{"formula": "Sr₃Ta₂TiO₉", "sg": "P3̄m1, No. 164", "xc": "PBEsol+DMFT", "largest long-lived d-shell local moment in the paramagnetic state [μB]": 0.261, "max. instantaneous d moment [μB]": 1.346, "effective mass enhancement": 1.230}
{"formula": "CsLiTl₂Cl₈", "sg": "R32, No. 155", "xc": "r2SCAN+rVV10", "DOS effective mass md* of the conduction band [m0]": 0.74, "effective conduction band density of states (300 K) [per cm³]": 1.6e+19, "energy difference between the first and second conduction bands [eV]": 0.27, "hole effective mass mh* [m0]": 2.8, "hole density-of-states effective mass [m0]": 4.0, "effective density of states for holes at T = 300 K [per cm³]": 2e+20}
{"formula": "PrInTe₂", "sg": "R3̄m, No. 166", "xc": "HSE06", "remark": "4f levels left out", "calculated electronic band gap [eV]": 0.14}
{"formula": "BaHgNpBr₆", "sg": "P312, No. 149", "xc": "r2SCAN+rVV10", "size of the spin moment per neptunium atom with spin-orbit interaction included [μB]": 2.86, "total spin moment (SOC included) [μB per formula unit]": 2.88}
{"formula": "HfRu₂Ge", "sg": "Fm3̄m, No. 225", "xc": "PBEsol", "ΔEf [eV atom⁻¹]": -0.65}
{"formula": "Ir₂NiO₆ (001) surface", "sg": "P4₂/mnm, No. 136", "case": "9.2-Å-thick slab", "xc": "LDA", "remark": "doubtful: it includes the strain energy of another functional's geometry", "E_surf [J m-2]": 3.12}
{"formula": "SnGeSi", "sg": "C2/m, No. 12", "xc": "PET-OMat-S (machine-learned potential)", "average κL at 300 K [W/(m K)]": 21.27, "isotropic average of the lattice thermal conductivity tensor at 300 K in the absence of isotopic disorder [W/(m K)]": 22.90}
{"formula": "Ta₀.₄₅Si₀.₃₅La₀.₂O₁.₆₅₃N₀.₃₁₅ glass", "xc": "a learned potential", "mass density ρm [g/cm³]": 5.814, "atomic number density [atoms/nm³]": 69.31, "cation coordination number (average)": 5.37}
{"formula": "Na3InAs2", "sg": "P21/c", "xc": "r2SCAN shifted to the HSE06 gap", "calculated optical absorption onset relative to Eg [eV]": 0.14, "photon energy at which the direct absorption coefficient reaches 10 μm⁻¹ [eV]": 1.88, "direct contribution to the absorption coefficient at 589 nm [per μm]": 16, "η_max of an ideal 0.5 μm thick solar cell (direct transitions only) [%]": 24.7}
{"formula": "Y₂Pt₃CuAl₄", "sg": "P4̄m2, No. 115", "xc": "r2SCAN", "number of electrons in occupied 4d states per Y atom": 1.9, "centre of gravity of the occupied Y 4d states with respect to the Fermi energy [eV]": -2.51, "number of electrons in occupied 5d states per Pt atom": 9.1, "centre of gravity of the occupied Pt 5d states with respect to the Fermi energy [eV]": -3.97, "number of electrons in occupied 3d states per Cu atom": 9.7, "centre of gravity of the occupied Cu 3d states with respect to the Fermi energy [eV]": -3.36}
{"formula": "Sc₃HfPd₄", "sg": "R3̄m, No. 166", "xc": "r2SCAN", "Im ε_inter at ħω = 0.5 eV": 74, "Im ε_inter at ħω = 0.75 eV": 21, "Im ε_inter at ħω = 1 eV": 16, "Im ε_inter at ħω = 1.25 eV": 14, "Im ε_inter at ħω = 1.5 eV": 8.1, "Im ε_inter at ħω = 2 eV": 5.8}
{"formula": "argyrodite Cu₈SiSe₆", "sg": "Pmn2₁, No. 31", "xc": "r2SCAN", "hole effective mass along [010] [m0]": 0.51, "hole effective mass along c [m0]": 1.4, "hole effective mass along [100] [m0]": 3.3}